We ran spin-polarised PBEsol on the strained Pt/Co3/Rh1/Cu1/Ag1 stack (ε = −1.5%) and found that its φ is 4.61 eV and its work per unit area to detach the cap is 5.15 J m-2.